{"formula": "tetragonal SrC2", "sg": "#139", "xc": "CHGNet 0.3.0 (machine-learned potential)", "unit cell volume (Z = 2) [Å³]": 115.4}
{"formula": "orthorhombic Nb2AgSe4", "sg": "#26", "xc": "r2SCAN+rVV10", "cell volume (Z = 2) [Å³]": 318.1, "volume per atom [Å³]": 22.72}
{"formula": "cubic Cu5La", "sg": "#216", "xc": "PET-MAD-S 1.6 (machine-learned potential)", "cell volume [Å³]": 364.4, "number of atoms in the cell": 24}
{"formula": "tetragonal Al2CuPt2CoMo2", "sg": "#115", "xc": "r²SCAN", "remark": "doubtful: a missing or small moment may come from starting with too little spin, or none", "cell volume V (8 atoms) [Å³]": 113.9}
{"formula": "rhombohedral CsICl2", "sg": "#166", "xc": "LDA", "volume of the conventional unit cell (hexagonal axes, 12 atoms) [Å³]": 384.0}
{"formula": "orthorhombic TiZr2", "sg": "#63", "xc": "r²SCAN", "unit cell volume [Å³]": 257.8, "number of formula units Z": 4}
{"formula": "hexagonal TiZrHf", "sg": "#194", "xc": "r²SCAN", "volume of the conventional unit cell [Å³]": 125.1, "number of formula units Z": 2}
{"formula": "L10 PdMn", "sg": "#123", "xc": "optB88-vdW", "remark": "not the ground state", "cell volume (2 atoms) [Å³]": 30.03, "volume per atom [Å³]": 15.02}
{"formula": "monoclinic SnZnS", "sg": "#11", "xc": "GGA-PBEsol", "volume of the conventional unit cell (Z = 2) [Å³]": 129.6, "volume per atom [Å³]": 21.59}
{"formula": "AgZnSb", "sg": "P-43m", "xc": "r²SCAN", "volume of the conventional unit cell [Å³]": 248.0, "number of atoms in the cell": 12}
{"formula": "tetragonal Pd9TaCd2", "sg": "#123", "xc": "GGA-PBEsol", "cell volume V [Å³]": 183.8, "number of formula units Z": 1}
{"formula": "rhombohedral CdMg2TeO6", "sg": "#146", "xc": "r²SCAN", "cell volume V (hexagonal axes, Z = 3) [Å³]": 342.0}